DFT results

| formula | space group | functional | result |
|---|---|---|---|
| rhombohedral Cu<sub>9</sub>LaSr<sub>2</sub> | R-3m, No. 166 | DFT-r2SCAN | volume of the conventional unit cell (hexagonal axes) 620.3 Å³; number of formula units Z 3 |
| cubic Ti | Im-3m, No. 229 | DFT-PBE | volume of the unit cell (2 atoms) 34.52 Å³ |
| tetragonal Hf<sub>2</sub>ZrSr<sub>3</sub>O<sub>9</sub> | P4/mmm, No. 123 | CHGNet 0.3.0 (machine-learned potential) | cell volume (15 atoms) 216.3 Å³; volume per atom 14.42 Å³ |
| orthorhombic Ru<sub>3</sub>O<sub>8</sub> | Pmma, No. 51 | DFT-r2SCAN | unit-cell volume 524.0 Å³; number of atoms in the cell 44; volume per atom 11.91 Å³ |